First-principles data

r²SCAN+rVV10 gives BiIn3Te6 (space group P21/m) a Bi 6s orbital occupancy per atom of 1.9, a normalized first moment of the occupied Bi 6s projected density of states about the VBM of -11.24 eV, a Bi 6p orbital occupancy per atom of 2.6, an In 5s orbital occupancy per atom of 1.2, a normalized first moment of the occupied In 5s projected density of states about the VBM of -6.16 eV and an In 5p orbital occupancy per atom of 1.7.
DFT-r2SCAN predicts that ThNiSiH (space group P3m1) has a Si 3p orbital occupancy per atom of 3.0, a Si 3p-band center vs. E_F (occupied states) of -2.28 eV, a H 1s orbital occupancy per atom of 1.0 and a H 1s-band center vs. E_F (occupied states) of -5.59 eV.